DFT results

AM05 predicts that Ge1 Mg2 (P-62m) (remark: doubtful: it includes the strain energy of another functional's geometry) has a structural energy difference relative to the Fm-3m form of 20.97 meV/atom.